Simulation summary

- Ca3NiSi3 (C2/m, monoclinic): DFT (r2SCAN) ΔE_hull 47 meV atom⁻¹, energy of cohesion 4.12 eV per atom, density of states at the Fermi level 0.40 per eV per atom, γ_band 6.65 mJ/(mol K²), density ρ 2.98 g/cm3
- AuNiO2 (P63/mmc, hexagonal): PBEsol+DMFT electronic specific heat coefficient C_el/T 30.616 mJ/(mol K²)
- MoReTe4 (P-6m2): PBEsol+DMFT electronic specific heat coefficient C_el/T 9.402 mJ/(mol K²)
- Cs2RbH3 (P-3m1, trigonal), temperature: 300: self-consistent phonons (a learned potential corrected by r2SCAN, on DFT's structure as the potential relaxed it when warm) minimum static SCPH frequency in the supercell at 300 K with a machine-learned potential corrected to r2SCAN 16 cm^-1, static frequency of the softest cell-doubling mode at 300 K (SCPH, r2SCAN-corrected potential) 17 cm^-1, static frequency of the lowest Γ-point optical phonon at 300 K from SCPH with an r2SCAN-corrected potential 61 cm^-1, σ^A (300 K, SCPH, r²SCAN-corrected MLIP, incl. zero-point motion) 0.39, F_vib(300 K, SCPH, r2SCAN-corrected MLIP) -10.9 meV atom⁻¹, SCPH phonon entropy S_ph(300 K) from an ML potential with an r²SCAN correction 204.6 J/(mol K)
- LaCu3Si (Cmcm, orthorhombic): DFT (r2SCAN) ΔE_hull 55 meV atom⁻¹, energy of cohesion 4.41 eV per atom, density of states at the Fermi level 0.45 per eV per atom, γ_band 5.25 mJ/(mol K²), density ρ 6.91 g/cm3
- TiTa2C3 (Immm, orthorhombic): r2SCAN+DMFT at 600 K with a fixed double counting proportion of states on the magnetic ions at the poorer edge of the DMFT band gap, defined as 0 if the gap is absent or set by a broad band 0.00 %, electronic heat capacity coefficient by DMFT 4.14 mJ/(mol K²)
- Nb6IrPt (Pm-3, cubic): PBEsol+DMFT electronic specific heat coefficient C_el/T 17.616 mJ/(mol K²)
- Y(SeO3)F (P21/m, monoclinic): DFT (r2SCAN) C_V,m at 50 K 30.0 J/(mol K), C_V,m at 100 K 63.0 J/(mol K), C_V,m at 200 K 99.0 J/(mol K), C_V,m at 298 K 118.2 J/(mol K), C_V,m at 600 K 139.2 J/(mol K), C_V,m at 1000 K 145.8 J/(mol K)
- BaCu4TiO(PO4)4 (P4212, tetragonal): DFT (r2SCAN) 50 K vibrational entropy 38 J/(mol K), 100 K vibrational entropy 127 J/(mol K), 200 K vibrational entropy 316 J/(mol K), 298 K vibrational entropy 475 J/(mol K), 600 K vibrational entropy 845 J/(mol K), 1000 K vibrational entropy 1158 J/(mol K)
- Li4(O2)9 (P21/c): DFT (r2SCAN) C_V,m at 50 K 183 J/(mol K), C_V,m at 100 K 301 J/(mol K), C_V,m at 200 K 400 J/(mol K), C_V,m at 298 K 440 J/(mol K), C_V,m at 600 K 497 J/(mol K), C_V,m at 1000 K 526 J/(mol K)
- SrRuGa2 (R-3m, rhombohedral): DFT (r2SCAN) ΔE_hull 58 meV atom⁻¹, energy of cohesion 3.84 eV per atom, density of states at the Fermi level 0.42 per eV per atom, γ_band 3.92 mJ/(mol K²), density ρ 6.21 g/cm3
- FeSi4P4 (P1, triclinic): DFT (r2SCAN) 50 K vibrational entropy 3.6 J/(mol K), 100 K vibrational entropy 26.1 J/(mol K), 200 K vibrational entropy 96.3 J/(mol K), 298 K vibrational entropy 160.2 J/(mol K), 600 K vibrational entropy 298.8 J/(mol K), 1000 K vibrational entropy 409.5 J/(mol K)
- a-Te0.52Ge0.48: r2SCAN+rVV10 (remark: a learned potential made the glass) lattice vibrational entropy at 300 K 5.47 k_B per atom, zero-point energy 20.9 meV atom⁻¹
- Nb2CrRu (P4/mmm, tetragonal): DFT (r2SCAN) ΔE_hull 49 meV atom⁻¹, energy of cohesion 5.82 eV per atom, density of states at the Fermi level 0.34 per eV per atom, γ_band 3.24 mJ/(mol K²), density ρ 9.26 g/cm3
- VPd6In (P4/mmm, tetragonal), under 5 GPa: PBEsol+DMFT electronic specific heat coefficient C_el/T 28.608 mJ/(mol K²)
- SrPt2Ga (R-3m, rhombohedral): DFT (r2SCAN) ΔE_hull 2 meV atom⁻¹, energy of cohesion 4.94 eV per atom, density of states at the Fermi level 0.38 per eV per atom, γ_band 3.60 mJ/(mol K²), density ρ 11.85 g/cm3, formation energy per atom including spin-orbit coupling -0.914 eV per atom
- Cd4Te3Se (P-43m, cubic): r2SCAN+rVV10, harmonic, at constant volume C_V(298 K) from r2SCAN harmonic phonons 194.4 J/(mol K)
- InSnBi2 (Fm-3m, cubic): r2SCAN+rVV10 ΔE_hull 164 meV atom⁻¹, energy of cohesion 2.66 eV per atom, density of states at the Fermi level 0.63 per eV per atom, γ_band 5.96 mJ/(mol K²), density ρ 9.43 g/cm3, formation energy per atom including spin-orbit coupling 0.141 eV per atom
- Tb2Ni2Sn (P4/mbm, tetragonal): DFT (r2SCAN) (remark: 4f levels left out) ΔE_hull 21 meV atom⁻¹, density of states at the Fermi level 0.55 per eV per atom, γ_band 6.45 mJ/(mol K²), density ρ 9.33 g/cm3, formation energy per atom including spin-orbit coupling -0.596 eV per atom
- La4Bi3N2 (C2/m, monoclinic): r2SCAN+rVV10 ΔE_hull 109 meV atom⁻¹, energy of cohesion 5.04 eV per atom, density of states at the Fermi level 0.45 per eV per atom, γ_band 9.54 mJ/(mol K²), density ρ 7.37 g/cm3, formation energy per atom including spin-orbit coupling -1.261 eV per atom
- AlMoCo10 (R-3, rhombohedral): PBEsol+DMFT electronic specific heat coefficient C_el/T 107.59 mJ/(mol K²)
- Ni2CuAl (P4/mmm, tetragonal): PBEsol+DMFT electronic specific heat coefficient C_el/T 2.360 mJ/(mol K²)
- InPO4 (indium orthophosphate) (I41/amd, tetragonal): DFT-PBEsol mean electronic dielectric constant ε_∞ 3.475, mean coefficient of linear thermal expansion at T = 300 K 6.396 ×10⁻⁶ K⁻¹, linear thermal expansivity normal to the c-axis at 300 K 8.164 ×10⁻⁶ K⁻¹, linear thermal expansivity along c at 300 K 2.859 ×10⁻⁶ K⁻¹, average Grüneisen parameter at 300 K 1.041, constant-pressure heat capacity at 300 K 102.66 J/(mol K)
- amorphous Zr50Bi39Nb11 oxide: r2SCAN+rVV10 (remark: a learned potential made the glass) lattice vibrational entropy at 300 K 2.72 k_B per atom, zero-point energy 61.4 meV atom⁻¹
- CuAuSb (F-43m, cubic): DFT (r2SCAN) ΔE_hull 78 meV atom⁻¹, energy of cohesion 3.26 eV per atom, density of states at the Fermi level 0.36 per eV per atom, γ_band 2.55 mJ/(mol K²), density ρ 10.9 g/cm3, formation energy per atom including spin-orbit coupling 0.031 eV per atom
- Ba2Zn4In3Ge (P-4m2, tetragonal): DFT (r2SCAN) ΔE_hull 79 meV atom⁻¹, energy of cohesion 2.47 eV per atom, density of states at the Fermi level 0.44 per eV per atom, γ_band 10.4 mJ/(mol K²), density ρ 6.41 g/cm3
- AgSb6Te10 (R-3m): r2SCAN+rVV10 ΔE_hull 0.0 meV atom⁻¹, energy of cohesion 2.77 eV per atom, density of states at the Fermi level 0.27 per eV per atom, γ_band 11.1 mJ/(mol K²), density ρ 6.53 g/cm3, formation energy per atom including spin-orbit coupling -0.116 eV per atom
- Cu3Al(s): DFT (r2SCAN) volumetric change from elements to compound -4.10 %, heat of formation -77.92 kJ/mol, energy above competing phases -5.88 kJ/mol, Young's modulus 141.700 GPa, bulk elastic modulus 151.5 GPa, modulus of elasticity in shear 52.7 GPa
- Mg2Sn3O8 (C2/m, monoclinic): DFT (r2SCAN) 50 K vibrational entropy 12 J/(mol K), 100 K vibrational entropy 47 J/(mol K), 200 K vibrational entropy 139 J/(mol K), 298 K vibrational entropy 225 J/(mol K), 600 K vibrational entropy 417 J/(mol K), 1000 K vibrational entropy 575 J/(mol K)
- Y2ZnIn (Fm-3m, cubic): DFT (r2SCAN) ΔE_hull 38 meV atom⁻¹, energy of cohesion 3.53 eV per atom, density of states at the Fermi level 0.68 per eV per atom, γ_band 6.44 mJ/(mol K²), density ρ 6.01 g/cm3
- Sc2MgIn2 (P4/mbm, tetragonal): DFT (r2SCAN) ΔE_hull 67 meV atom⁻¹, energy of cohesion 3.30 eV per atom, density of states at the Fermi level 0.65 per eV per atom, γ_band 7.60 mJ/(mol K²), density ρ 4.86 g/cm3
- Ti2GaO (P63/mmc, hexagonal): PBEsol+DMFT electronic specific heat coefficient C_el/T 8.120 mJ/(mol K²)